Calculated properties

According to r2SCAN meta-GGA, Zr$_{2}$Nb$_{3}$AlGeSi$_{2}$ in P4$_{1}$ has a unit-cell volume of 622.1 Å³ and a number of atoms in the cell of 36.
At the HSE06 hybrid DFT level, Mg$_{2}$TiO$_{4}$ in Imma shows a unit-cell volume of 597.2 Å³ and a number of atoms in the cell of 56.
According to r2SCAN meta-GGA, Pb5SiC2 in P3m1 has a unit-cell volume (Z = 1) of 186.9 Å³ and a volume per atom of 23.36 Å³.
At the r2SCAN meta-GGA level, SrZnNF in P2/c shows a unit-cell volume of 144.5 Å³, a number of atoms in the cell of 8 and a volume per atom of 18.06 Å³.
At the r2SCAN+rVV10 level, CsTlF$_{3}$ in C2/m shows a unit-cell volume of 424.6 Å³ and a number of atoms in the cell of 20.
According to r2SCAN+D4, GeI$_{2}$ in P6$_{3}$/mmc has a unit-cell volume of 217.0 Å³, a number of atoms in the cell of 6 and a volume per atom of 36.17 Å³.
At the r2SCAN meta-GGA level, Zr$_{2}$Ag$_{4}$Zn$_{3}$ in Fmmm shows a unit-cell volume of 608.0 Å³, a number of formula units Z of 4 and a volume per atom of 16.89 Å³.
According to r2SCAN+U, FeHfF$_{6}$ in Immm has a unit-cell volume (16 atoms) of 268.8 Å³.
At the PET-OMat-S (machine-learned potential) level, MgPtPd$_{4}$ in Cmmm shows a unit-cell volume of 185.7 Å³, a number of atoms in the cell of 12 and a volume per atom of 15.48 Å³.
According to DFT (PBEsol), Ba$_{6}$NiZn in P$\bar{3}$1c has a unit-cell volume of 759.2 Å³, a number of formula units Z of 2 and a volume per atom of 47.45 Å³.
At the r2SCAN+rVV10 level, MgHgCd$_{2}$Te$_{4}$ in I$\bar{4}$ shows a unit-cell volume of 549.0 Å³ and a number of atoms in the cell of 16.
According to r2SCAN meta-GGA, Sr2MgAg2 in C2/c has a unit-cell volume of 588.6 Å³ and a number of formula units Z of 4.
At the r2SCAN meta-GGA level, NaZrSb in P4/nmm shows a unit-cell volume of 164.1 Å³ and a number of formula units Z of 2.
At the r2SCAN meta-GGA level, GdCuPb in P63/mmc shows a unit-cell volume (6 atoms) of 138.2 Å³.
According to vdW-DF-cx, Ba$_{2}$RhCu in P6$_{3}$/mmc has a unit-cell volume (8 atoms) of 266.5 Å³ and a volume per atom of 33.31 Å³.
At the DFT (PBEsol) level, Co7IrGe8 in R3 shows a unit-cell volume (hexagonal axes, 48 atoms) of 590.3 Å³.
According to DFT (PBEsol), RhPt4 in I4/m has a unit-cell volume (10 atoms) of 147.1 Å³.
According to r2SCAN+rVV10, Zr$_{4}$S$_{2}$Se$_{5}$Te in P3m1 has a unit-cell volume of 306.7 Å³ and a number of formula units Z of 1.
At the DFT (PBEsol) level, Hf$_{4}$Zr$_{2}$FeAs$_{2}$ in Amm2 shows a unit-cell volume (Z = 2) of 330.4 Å³.
According to r2SCAN meta-GGA, ordered In$_{0.75}$Ga$_{0.25}$N in P3m1 has a unit-cell volume of 116.3 Å³ and a number of atoms in the cell of 8.
At the DFT (PBEsol) level, Zn$_{2}$STe in R3m shows a unit-cell volume (hexagonal axes) of 281.2 Å³, a number of formula units Z of 3 and a volume per atom of 23.43 Å³.
At the r2SCAN meta-GGA level, Li$_{2}$Ti$_{3}$O$_{6}$ in C2 shows a unit-cell volume of 207.7 Å³ and a number of formula units Z of 2.
At the SevenNet-0 (machine-learned potential) level, VZr$_{2}$ in P6/mmm shows a unit-cell volume (3 atoms) of 59.42 Å³.
At the MACE-MPA-0 (machine-learned potential) level, L21 TiCu$_{2}$Al shows a unit-cell volume (16 atoms) of 219.8 Å³.